First-principles data

| Crystal | Symmetry | Case | Functional | Calculated energy gap Eg of the framework with all Li atoms removed [eV] |
|---|---|---|---|---|
| LiMnSi2O6 | C2/c, No. 15 | element: Li | r2SCAN+U | 2.15 |